Calculated properties

* Pd2InGa [P4/mmm]: SevenNet-l3i5 (machine-learned potential) unit-cell volume 66.23 Å³, number of atoms in the cell 4
* LaLuO3 [P21/m]: r²SCAN unit-cell volume (10 atoms) 142.9 Å³
* Ba2Co2O5 [C2/c]: r2SCAN+U unit-cell volume (36 atoms) 569.9 Å³, volume per atom 15.83 Å³
* ReSe4Sn [P-3m1]: PBE+D3(BJ) unit-cell volume (Z = 2) 266.8 Å³
* full-Heusler MnRu2Si: r2SCANh unit-cell volume 203.2 Å³, number of formula units Z 4, volume per atom 12.70 Å³
* Cu4GeHg2S8Si [Pm]: PBEsol unit-cell volume (16 atoms) 305.6 Å³
* stibnite S3Sb2: r2SCAN+D3(BJ) unit-cell volume 491.9 Å³, number of formula units Z 4
* SrCu7P8N16 [I-4]: B3LYP unit-cell volume (64 atoms) 672.6 Å³
* As4Tc [C2/c]: HSE06 unit-cell volume 1517 Å³, number of formula units Z 16
* RbAl3F10 [P4/mbm]: r²SCAN unit-cell volume 345.5 Å³, number of formula units Z 2
* Ba2HgNRu [P4/mmm]: PBEsol unit-cell volume (5 atoms) 123.7 Å³
* Al8MoTi3 [Imm2]: PET-OMat-S (machine-learned potential) unit-cell volume (24 atoms) 377.6 Å³, volume per atom 15.73 Å³
* Ba2ClP7 [P2_1/m]: r2SCAN+rVV10 unit-cell volume 504.8 Å³, number of atoms in the cell 20
* AsNaZn [P4/nmm]: r²SCAN unit-cell volume 121.0 Å³, number of formula units Z 2, volume per atom 20.16 Å³
* Ni3Sc3Si [C2/m]: r²SCAN unit-cell volume 447.4 Å³, number of formula units Z 4
* C8H7NTe2 [P2_1]: HSE06+D3 unit-cell volume (Z = 2) 492.5 Å³